First-principles data

Q: What does DFT-r2SCAN give for tetragonal Y$_2$Ir$_3$CuP$_4$ [No. 115]?
A: The colour CIELAB (L*) is 67, the colour CIELAB (a*) is 5, the colour CIELAB (b*) is -2 and the colour CIELAB (C*) is 5.

Task: estimate the DFT-r2SCAN result for orthorhombic MoCoIr$_2$ [No. 63].
Answer: shear modulus 151 GPa, Young's modulus 389 GPa, Poisson ratio 0.29, density 16.4 g/cm³, hydrostatic bulk modulus 302 GPa and universal anisotropy index 0.20

Task: estimate the HSE06@PBE result for monoclinic C$_6$NH$_6$Br$_3$ [No. 11] (-1% biaxial strain in the (001) plane).
Answer: calculated smallest direct gap 4.471 eV

Task: estimate the DFT-r2SCAN result for YAgSeS [P21].
Answer: rms displacement at 298 K (Se, a) 0.100 Å, rms displacement at 298 K (Se, b) 0.100 Å, rms displacement at 298 K (Se, c) 0.098 Å, rms displacement at 298 K (S, a) 0.100 Å, rms displacement at 298 K (S, b) 0.099 Å and rms displacement at 298 K (S, c) 0.101 Å

In experiments on TiOF (rutile, P42/mnm), the Curie-Weiss temperature is -77 K.
Q: What does r²SCAN+U give for TiOF [P41212]?
A: The Curie temperature is 27 K, the mean field temperature is 50 K, the Curie Weiss temperature is 50 K, the magnon bandwidth is 63 meV, the spin wave stiffness is 22 meV Å² and the exchange stiffness is 0.25 pJ/m.

Task: estimate the DFT-r2SCAN result for tetragonal Zr$_2$CuIn [No. 123].
Answer: field gradient's asymmetry (In) 0.00, quadrupole coupling size (In) 210 MHz and highest NQR line (In) 34.9 MHz

Task: estimate the DFT-r2SCAN result for orthorhombic Sc$_2$MgGa$_3$ [No. 69].
Answer: field gradient Vzz (Mg) 1.94 ×10²¹ V/m², field gradient's asymmetry (Mg) 0.08, quadrupole coupling size (Mg) 9.32 MHz and highest NQR line (Mg) 2.79 MHz

Task: estimate the r²SCAN+rVV10 result for triclinic TlAuH$_2$Cl$_8$ [No. 2].
Answer: electron effective mass 2.20 electron masses